Computed values

DD-RSH-CAM predicts that Ca2GeO4 in Pbam has a calculated energy band gap of 6.29 eV.

r²SCAN gives Sc3Ni3Ga in Cmcm a bandwidth of hyperbolic dispersion of 0.00 eV and a mean interband ε″ (800–2500 nm) of 42.